[PBEsol] O3-NaRhO2 (space group R-3m): effective mass of electrons = 0.85 mₑ